DFT results

| Formula | Symmetry | Method | Result |
|---|---|---|---|
| Ag3MnCl6 | P21/c | HSE | calculated minimum vertical gap between the valence and conduction bands 0.43 eV |
| Ra2AgScO4 | P4/mmm | r²SCAN | m$_{e}$* in the ab plane 1.9 mₑ; electron m* (∥ c) 1.3 mₑ |